Simulation summary

compound, symmetry, method, sliding barrier ΔE_slide [meV/Å²]
GaGe2Si15Te2, Cmc21, r2SCAN+D4, 0.85